{"compound": "KZnAs", "space_group": "P63/mmc", "method": "PET-OMAD-S (machine-learned potential)", "S(298.15 K) [J/(mol K)]": 123.27}